[r²SCAN] IrNi3Ge2Si2 (No. 6), uniaxial strain ε = -1.2% along [001]: density of states N(E) averaged over approximately EF ± 0.2 eV = 0.273 states/eV per atom, energy relative to the unstrained structure = 1.077 meV/atom, uniaxial stress (+ tensile, − compressive) = -2.150 GPa
[GGA-PBEsol] Hf2In2N (No. 166): density of states N(E) averaged over approximately EF ± 0.2 eV = 0.376 states/eV per atom, shear modulus (VRH average) = 63.83 GPa, polycrystalline Young's modulus (Hill) = 162.7 GPa, second-order elastic constant C11 = 224.2 GPa, second-order elastic constant C12 = 52.26 GPa, second-order elastic constant C13 = 75.37 GPa
[MN12-L] Mg4Pt2Ag (No. 166), (0001)-plane biaxial strain: -0.8%: density of states N(E) averaged over approximately EF ± 0.2 eV = 0.355 states/eV per atom
[r²SCAN] LaPdAsF (No. 129): density of states N(E) averaged over approximately EF ± 0.2 eV = 0.903 states/eV per atom